Calculations on PbSiGe$_{6}$ in I-4 with r²SCAN yield a conventional cell volume (16 atoms) of 389.2 Å³ and a volume per atom of 24.32 Å³.
With r²SCAN+rVV10, we obtain for Zn$_{3}$AlSb$_{3}$ in C2/c a volume of the unit cell (Z = 16) of 2847 Å³.
With r²SCAN, we obtain for La$_{2}$PdPt$_{3}$Ga$_{2}$ in P3m1 a volume of the unit cell (Z = 1) of 165.8 Å³.
Calculations on ZrNi$_{5}$ in F-43m with EAM (force field) yield a unit-cell volume (Z = 4) of 291.6 Å³.
With r²SCAN+rVV10, we obtain for ScB$_{2}$N$_{3}$ in P-6m2 a cell volume V (12 atoms) of 119.4 Å³.
With PET-OMATPES (a learned potential that was trained on r²SCAN), at its own relaxed structure and not DFT's, we obtain for CeRh$_{3}$ in Pm-3m a unit cell volume (Z = 1) of 65.72 Å³ and a volume per atom of 16.43 Å³.
With HSEsol, we obtain for Ba$_{2}$SrCaO$_{4}$ in P-3m1 a volume of the unit cell of 137.9 Å³ and a number of formula units Z of 1.
With GGA-PBEsol, we obtain for K3RbCl8F4 in I4/mmm a volume of the unit cell (32 atoms) of 790.7 Å³.